DFT results

| Compound | Space group | Functional | Shear modulus [GPa] | Young's modulus [GPa] | Poisson ratio | Density [g/cm³] | Hydrostatic bulk modulus [GPa] | Universal anisotropy index |
|---|---|---|---|---|---|---|---|---|
| monoclinic Ba$_2$B$_2$O$_5$ (barium pyroborate) | P2$_1$/c | r2SCAN meta-GGA | 20.3 | 54.8 | 0.35 | 4.31 | 59.1 | 1.1 |